Computed values

Q: What does r2SCAN+rVV10 give for Li2PO2N in Cmc21?
A: The cell volume V (Z = 4) is 225.8 Å³.

Task: estimate the LDA result for ZrWGe in Ima2.
Answer: cell volume V (12 atoms) 201.3 Å³

Q: What does r2SCAN+rVV10 give for Li4AgBr5 in P3m1?
A: The cell volume V is 509.6 Å³, the number of atoms in the cell is 20 and the volume per atom is 25.48 Å³.

Task: estimate the PET-OMat-S (machine-learned potential) result for cubic lithium bismuthide in Fm-3m.
Answer: cell volume V (16 atoms) 304.0 Å³

Task: estimate the r²SCAN result for Pd2Ge in P63/mmc.
Answer: cell volume V 89.81 Å³ and number of atoms in the cell 6

Q: What does SevenNet-0 (machine-learned potential) give for InGaScAlO6 in R3?
A: The cell volume V (hexagonal axes, Z = 3) is 327.4 Å³ and the volume per atom is 10.91 Å³.

Task: estimate the SevenNet-0 (machine-learned potential) result for YSc2InAs in P4/mmm.
Answer: cell volume V 137.6 Å³ and number of atoms in the cell 5

Q: What does r²SCAN give for NaCu6As3 in Cm?
A: The cell volume V (Z = 4) is 675.6 Å³.

Q: What does r2SCAN+rVV10 give for RhBi4Te in C2/c?
A: The cell volume V (24 atoms) is 697.2 Å³ and the volume per atom is 29.05 Å³.

Task: estimate the r²SCAN result for BaMg2N2 in P-3m1.
Answer: cell volume V 78.55 Å³, number of atoms in the cell 5 and volume per atom 15.71 Å³

Task: estimate the r²SCAN result for Zn2SiTe4 in I-42m.
Answer: cell volume V 427.3 Å³ and number of atoms in the cell 14

Task: estimate the LDA result for Ca2TiGeO6 in I4/m.
Answer: cell volume V (20 atoms) 208.1 Å³

Q: What does PET-OMAD-S (machine-learned potential) give for Cu6Sn in R-3m?
A: The cell volume V (hexagonal axes) is 269.2 Å³ and the number of formula units Z is 3.

Q: What does MACE-MPA-0 (machine-learned potential) give for B2 RhZr?
A: The cell volume V is 36.06 Å³ and the number of atoms in the cell is 2.

Task: estimate the r2SCAN+U result for Mn2Fe3Cr(PO4)6 in P1.
Answer: cell volume V (36 atoms) 433.1 Å³ and volume per atom 12.03 Å³

Task: estimate the r²SCAN result for Mn (manganese) in Fm-3m.
Answer: cell volume V 42.03 Å³ and number of atoms in the cell 4

Q: What does r2SCAN+rVV10 give for Mg3CdSb8 in C222?
A: The cell volume V is 740.2 Å³ and the number of formula units Z is 2.

Task: estimate the r²SCAN result for ThMn2Ge2 in I4/mmm.
Answer: cell volume V 188.6 Å³ and number of formula units Z 2

Q: What does r²SCAN give for ordered Ba0.5Sr0.5LaAl2O6 in I4/mmm?
A: The cell volume V is 446.2 Å³ and the number of atoms in the cell is 40.

Task: estimate the r²SCAN result for NbWFe4 in P-3m1.
Answer: cell volume V 159.7 Å³ and number of atoms in the cell 12

Q: What does HSE give for NiAgCu6 in P2/m?
A: The cell volume V is 100.3 Å³, the number of atoms in the cell is 8 and the volume per atom is 12.54 Å³.

Task: estimate the r²SCAN result for Hg3Sb2P4 in P-43m.
Answer: cell volume V (Z = 1) 240.5 Å³ and volume per atom 26.72 Å³

Q: What does PET-OMAD-S (machine-learned potential) give for TiMoN2 in P-6m2?
A: The cell volume V is 37.96 Å³ and the number of atoms in the cell is 4.

Task: estimate the GGA-PBE result for Ti4Cu5B6 in Cmmm.
Answer: cell volume V 309.3 Å³, number of atoms in the cell 30 and volume per atom 10.31 Å³